With r2SCAN+rVV10, we obtain for SrIn2SnCl6 [R3] a Sn–Cl nearest-neighbor distance of 2.74 Å, a Sr–Cl nearest-neighbor distance of 2.89 Å and an In–Cl nearest-neighbor distance of 2.95 Å.

Calculations on Dy2O3 [R-3c] with r2SCAN meta-GGA yield a Dy–O nearest-neighbor distance of 2.23 Å.

With r2SCAN+U, we obtain for NaLi2UCl6 [No. 146] a Li–Cl nearest-neighbor distance of 2.49 Å, a Na–Cl nearest-neighbor distance of 2.77 Å and a U–Cl nearest-neighbor distance of 2.77 Å.

Calculations on CaPdAl5 [P4/mmm] with r2SCAN meta-GGA yield a Pd–Al nearest-neighbor distance of 2.57 Å, an Al–Al nearest-neighbor distance of 2.76 Å and a Ca–Al nearest-neighbor distance of 2.98 Å.

With r2SCAN meta-GGA, we obtain for ordered Ba0.5Sr0.25Ca0.25O [No. 10] a Ca–O nearest-neighbor distance of 2.52 Å, a Sr–O nearest-neighbor distance of 2.58 Å and a Ba–O nearest-neighbor distance of 2.69 Å.

With r2SCAN meta-GGA, we obtain for Ag2InBS4 [I-4] a B–S nearest-neighbor distance of 1.94 Å, an In–S nearest-neighbor distance of 2.48 Å and an Ag–S nearest-neighbor distance of 2.52 Å.

With r2SCAN+U, we obtain for CsV2WO8 [P-3m1] a V–O nearest-neighbor distance of 1.62 Å, a W–O nearest-neighbor distance of 1.93 Å and a Cs–O nearest-neighbor distance of 3.31 Å.

Calculations on Ca2VO3 [No. 164] with r2SCAN+U yield a V–O nearest-neighbor distance of 2.22 Å and a Ca–O nearest-neighbor distance of 2.35 Å.

With r2SCAN meta-GGA, we obtain for RhPdIn2 [No. 123] a Rh–In nearest-neighbor distance of 2.78 Å and a Pd–In nearest-neighbor distance of 2.83 Å.

Calculations on Pd5PtCu2 [No. 55] with r2SCAN meta-GGA yield a Pd–Cu nearest-neighbor distance of 2.71 Å and a Pd–Pt nearest-neighbor distance of 2.71 Å.

With r2SCAN meta-GGA, we obtain for Ni8P [No. 139] a Ni–Ni nearest-neighbor distance of 2.40 Å and a Ni–P nearest-neighbor distance of 2.42 Å.

Calculations on MgGa2O4 [No. 8] with r2SCAN meta-GGA yield a Ga–O nearest-neighbor distance of 1.85 Å and a Mg–O nearest-neighbor distance of 1.94 Å.

Calculations on C16H16O5 [No. 4] with r2SCAN+rVV10 yield a H–O nearest-neighbor distance of 0.98 Å, a C–H nearest-neighbor distance of 1.08 Å, a C–O nearest-neighbor distance of 1.22 Å and a C–C nearest-neighbor distance of 1.36 Å.

Calculations on Mn2(PO4)(P2O7) [P-1] with r2SCAN+U yield a P–O nearest-neighbor distance of 1.49 Å and a Mn–O nearest-neighbor distance of 1.81 Å.

With r2SCAN meta-GGA, we obtain for Li4PaS5 [No. 87] a Li–S nearest-neighbor distance of 2.58 Å and a Pa–S nearest-neighbor distance of 2.59 Å.

With r2SCAN meta-GGA, we obtain for La4Zn3Ga [No. 166] a La–Zn nearest-neighbor distance of 3.21 Å and a La–Ga nearest-neighbor distance of 3.26 Å.

Calculations on Y3Pt12Sb [No. 123] with r2SCAN meta-GGA yield a Pt–Pt nearest-neighbor distance of 2.84 Å, a Pt–Sb nearest-neighbor distance of 2.84 Å and an Y–Pt nearest-neighbor distance of 2.87 Å.

Calculations on Rb2PtI6 [Fm-3m] with r2SCAN+rVV10 yield a Pt–I nearest-neighbor distance of 2.69 Å and a Rb–I nearest-neighbor distance of 3.95 Å.

Calculations on SrMg3(CO3)4 [R32] with r2SCAN meta-GGA yield a C–O nearest-neighbor distance of 1.27 Å, a Mg–O nearest-neighbor distance of 2.02 Å and a Sr–O nearest-neighbor distance of 2.49 Å.

Calculations on KCe2S4 [No. 62] with r2SCAN+rVV10 yield a Ce–S nearest-neighbor distance of 2.74 Å and a K–S nearest-neighbor distance of 3.24 Å.

Calculations on C11H19Cl2NO3RuS2 [P-1] with r2SCAN+rVV10 yield a H–C nearest-neighbor distance of 1.08 Å, a C–O nearest-neighbor distance of 1.25 Å, a N–C nearest-neighbor distance of 1.33 Å, an O–S nearest-neighbor distance of 1.49 Å, a Ru–O nearest-neighbor distance of 2.07 Å and a Ru–Cl nearest-neighbor distance of 2.39 Å.

With r2SCAN meta-GGA, we obtain for MoO3 [Cmcm] a Mo–O nearest-neighbor distance of 1.73 Å.

Calculations on Ag5In2Sn2 [No. 2] with r2SCAN meta-GGA yield an Ag–Ag nearest-neighbor distance of 2.85 Å, an Ag–Sn nearest-neighbor distance of 2.89 Å and an Ag–In nearest-neighbor distance of 2.92 Å.

With r2SCAN meta-GGA, we obtain for SrZr2F10 [No. 15] a Zr–F nearest-neighbor distance of 1.98 Å and a Sr–F nearest-neighbor distance of 2.48 Å.